DFT results

monoclinic Ta<sub>2</sub>Al<sub>3</sub> (C2/m) by DFT-r2SCAN => square root of the Fermi-surface average of v_F² 5.15 10⁵ m/s, ω<sub>p</sub> (E ∥ a) 4.55 eV, ħω_p,b 4.41 eV, ω<sub>p</sub>,c 4.00 eV
orthorhombic AuGe (Pmma) by DFT-r2SCAN => square root of the Fermi-surface average of v_F² 7.32 10⁵ m/s, ω<sub>p</sub> (E ∥ a) 4.64 eV, ħω_p,b 3.75 eV, ω<sub>p</sub>,c 1.06 eV
hexagonal CaCuGe (P-6m2) by DFT-r2SCAN => square root of the Fermi-surface average of v_F² 7.87 10⁵ m/s, ω<sub>p</sub> (E ∥ a) 4.42 eV, ħω_p,b 4.42 eV, ω<sub>p</sub>,c 6.53 eV
tetragonal Cu<sub>4</sub>Zn<sub>5</sub>Al (P4/m) by DFT-r2SCAN => square root of the Fermi-surface average of v_F² 13.19 10⁵ m/s, ω<sub>p</sub> (E ∥ a) 8.31 eV, ħω_p,b 8.31 eV, ω<sub>p</sub>,c 7.76 eV
Zr5Co4Ni (Cmcm) by DFT-r2SCAN => square root of the Fermi-surface average of v_F² 1.89 10⁵ m/s, ω<sub>p</sub> (E ∥ a) 2.03 eV, ħω_p,b 1.84 eV, ω<sub>p</sub>,c 2.37 eV
orthorhombic Ba<sub>2</sub>IrB (Cmcm) by DFT-r2SCAN => square root of the Fermi-surface average of v_F² 4.62 10⁵ m/s, ω<sub>p</sub> (E ∥ a) 5.47 eV, ħω_p,b 1.77 eV, ω<sub>p</sub>,c 1.78 eV